Simulation summary

Crystal  Space group  Method  Result
Ge5Sn  I-4m2  DFT-PBE  volume of the unit cell 310.7 Å³; number of atoms in the cell 12
TiMoN2  P-6  PET-OMAD-S (machine-learned potential)  volume of the unit cell (12 atoms) 123.7 Å³; volume per atom 10.31 Å³
Cs3Cu3Nb2Te8  C2/c  r2SCAN+rVV10  unit-cell volume 2199 Å³; number of formula units Z 4; volume per atom 34.36 Å³
W2TaMo3  Cmm2  DFT (r2SCAN)  unit cell volume 192.9 Å³; number of formula units Z 2
Co3NiSi8  Pm-3m  GFN1-xTB (tight binding)  unit cell volume (12 atoms) 166.7 Å³; volume per atom 13.89 Å³
Hf2ZrGe2  P4/mbm  PET-OMat-S (machine-learned potential)  unit cell volume 191.8 Å³; number of formula units Z 2
TaTiMo10  P-1  hybrid DFT (HSE06)  cell volume V (12 atoms) 186.9 Å³; volume per atom 15.57 Å³
ordered Ga0.5Al0.5O  Ima2  DFT (r2SCAN)  unit cell volume 202.9 Å³; number of atoms in the cell 16
YSc3Ga2N6  Pmm2  DFT-PBE  unit cell volume 139.3 Å³; number of atoms in the cell 12; volume per atom 11.61 Å³
Fe4Ni3  C2/m  MACE-MPA-0 (machine-learned potential)  unit cell volume 162.3 Å³; number of atoms in the cell 14
RuIrPd  P3m1  DFT (r2SCAN)  conventional cell volume 85.08 Å³; number of atoms in the cell 6; volume per atom 14.18 Å³
V  Im-3m  DFT (LDA)  volume of the unit cell 25.08 Å³; number of atoms in the cell 2; volume per atom 12.54 Å³
YScNi2Bi2  Pm  DFT (r2SCAN)  unit cell volume (Z = 4) 508.3 Å³
NiCu2Sn3  P63/mcm  DFT (r2SCAN)  conventional cell volume 216.2 Å³; number of atoms in the cell 12
Zr2RuRhSb2  P-4m2  DFT (r2SCAN)  unit cell volume 125.5 Å³; number of formula units Z 1
Rb2AuI  R3m  DFT (r2SCAN)  unit cell volume (hexagonal axes, Z = 3) 557.9 Å³
InOBr  Pmmn  PBE+D3(BJ)  volume of the unit cell (6 atoms) 130.3 Å³
Pb5Sn5Se9S  Pmc21  vdW-DF3-opt2  unit-cell volume 1107 Å³; number of atoms in the cell 40
Sr4Ir4AlSnSi2  I4mm  mBEEF  volume of the unit cell 590.9 Å³; number of formula units Z 2; volume per atom 24.62 Å³
Ir2NiAg2  R-3m  DFT-PBEsol  volume of the unit cell (hexagonal axes) 215.0 Å³; number of atoms in the cell 15
L12 FePd3  -  EAM (force field)  unit cell volume 56.13 Å³; number of atoms in the cell 4; volume per atom 14.03 Å³
Ag2Si3O7  Cmc2_1  DFT (r2SCAN)  cell volume V 687.8 Å³; number of formula units Z 4
potassium iodide  Fm-3m  PET-OMAD-S (machine-learned potential)  cell volume V (8 atoms) 343.9 Å³
Cd5S3SeTe  Imm2  DFT-PBE  cell volume 573.7 Å³; number of formula units Z 2
Pt5CuP  P4/mmm  DFT-PBEsol  cell volume (Z = 1) 101.9 Å³; volume per atom 14.55 Å³
TiNb2Zn  P4_2/mmc  DFT (r2SCAN)  conventional cell volume (Z = 2) 133.8 Å³
Ba10N5ClBr4  R-3m  DFT-PBEsol  cell volume (hexagonal axes) 1687 Å³; number of formula units Z 3
Be2ZnSe3  Cc  hybrid DFT (HSE06)  cell volume 452.6 Å³; number of formula units Z 4
Sc6Ru4CuAu  I4/mmm  DFT-PBEsol  unit-cell volume (24 atoms) 396.3 Å³; volume per atom 16.51 Å³
WNi3  Pm-3n  DFT-PBEsol  cell volume V (Z = 2) 93.51 Å³
Sb2MoO6  Aea2  PET-OMat-S (machine-learned potential)  conventional cell volume (36 atoms) 543.0 Å³; volume per atom 15.08 Å³
Pb2OF2  P42/nmc  hybrid DFT (HSE06)  volume of the unit cell 397.2 Å³; number of atoms in the cell 20; volume per atom 19.86 Å³